First-principles data

## antiferrodistortive SrTiO$_{3}$, vacancy on the strontium sublattice neighboring scandium substituting for titanium
HSE06 results
remark: sensitive to the host's soft mode; the perfect host can distort, which the reference lacks; the host may rearrange around Sc_Ti–v_Sr(0)
transition level above valence band (0/-3): 0.72 eV

## NiSi$_{2}$/InGaAs$_{2}$(110) interface
r2SCAN with HSE06 band edges results
remark: this method failed a lab check: a barrier's change between two contacts on one III–V crystal; this method failed a lab check: a barrier's change between two nitrides or other such compounds on Si or Ge
electron barrier: -0.07 eV
hole barrier: 0.59 eV

## KPdAs2 [P2/m]
r2SCAN+rVV10 results
volume: 24.5 Å³ per atom

## TiSnO4 [Cm], (010) surface, ending in O over TiSnO2
r2SCAN results
surface energy: 1.04 J/m²

## Zr3O3N2 [Cmcm], interstitial N
r2SCAN with HSE06 band edges results
remark: further charges may be stable
zero phonon line (electron capture at charge 0): 2.10 eV
relaxation energy (electron capture at charge 0): 0.98 eV
mean phonon energy (electron capture at charge 0): 75 meV
lower bound on the Huang Rhys factor (electron capture at charge 0): 13.1
classical barrier to nonradiative capture (electron capture at charge 0): 0.32 eV
emission peak if radiative (electron capture at charge 0): 1.12 eV

## V$_{2}$CAs MAX phase
r2SCAN results
remark: without LO-TO splitting
top optical phonon: 638 cm⁻¹

## V$_{2}$Fe$_{3}$Al [P4/mmm, no. 123]
r2SCAN results
remark: without LO-TO splitting
top optical phonon: 400 cm⁻¹

## Cs2Ce2PaSe6 [C2/m]
r2SCAN+rVV10 results
site moments (Ce): 1.01 μB
site moments (Pa): -0.97 μB

## Ba$_{3}$GeAs$_{4}$ [Pnma, no. 62]
HSE06 results
computed band gap: 1.16 eV

## Ca$_{2}$MgO$_{3}$(21$\bar{3}$2) [P$\bar{3}$m1, no. 164], Ca$_{2}$MgO$_{3}$ termination above Ca$_{2}$MgO$_{3}$
r2SCAN results
empty surface states below conduction bottom: 1.09 eV
tensile surface stress averaged over directions: 1.2 N/m

## Ta$_{5}$Pt$_{2}$ [I4/mmm, no. 139]
SOGGA results
lowest optical phonon at the zone centre (negative if imaginary): 69.49 cm⁻¹

## In$_{2}$GeSe$_{4}$ [C2/m, no. 12]
HSE06 results
complexity factor of the holes in HSE06: 4.1
hole mass in HSE06, in the lightest direction: 0.22 mₑ
hole mass in HSE06, in the heaviest direction: 1.96 mₑ
least vertical distance from the holes' band to the next, near its edge, in HSE06: 0.94 eV
assured complexity factor of the holes in HSE06: 1.6
assured density-of-states mass of the holes in HSE06: 0.56 mₑ

## Ag3RhBr2F6 [C2/m]
r2SCAN results
net moment: 0.14 μB per atom

## ScMgCu$_{4}$Al$_{2}$ [P4/mmm, no. 123]
r2SCAN results
colour CIELAB (L*): 84
colour CIELAB (a*): -2
colour CIELAB (b*): 9
colour CIELAB (C*): 9

## SrSiS3 [C2/m], (11-1) surface, ending in S over S and SiS, from the bulk band edges
r2SCAN results
surface ionization energy: 6.27 eV

## Pm-3m RbMnF3(111) on Fm-3m Be2C(111)
r2SCAN+rVV10 results
work of separation: 0.915 J/m²
shortest distance across: 1.52 Å
interface dipole: 0.909 eV